compound & space group & theory & hyperbolic bandwidth [eV] & average interband dielectric loss factor ε″ over the 800–2500 nm band \\
\hline
MgRu$_6$Si$_5$ & Immm & r²SCAN & 0.00 & 7.5 \\
MoTa$_5$ & P2/m & r²SCAN & 0.00 & 38 \\
InLa$_2$Pd$_4$Sn & P-3m1 & r²SCAN & 0.00 & 28 \\
Al$_4$Pd$_5$Pt$_4$ & I4/m & r²SCAN & 0.00 & 36 \\
Cu$_4$HfZr$_3$ & Cm & r²SCAN & 0.00 & 49 \\
Au$_3$Ba$_2$Ga$_4$Pt & P-4m2 & r²SCAN & 0.00 & 43 \\
Ho2InGe2 & P4/mbm & r²SCAN & 0.00 & 29 \\
AgMnOTe & P4/nmm & r²SCAN & 1.21 & 3.7 \\